First-principles data

| Formula | Symmetry | Method | E_surf [J m⁻²] |
|---|---|---|---|
| (130) orthorhombic CsGdCdTe3 surface | Cmcm | r²SCAN+rVV10 | 0.4 |
| (10-10) layered hexagonal MgMoN2 surface | - | r2SCAN | 2.6 |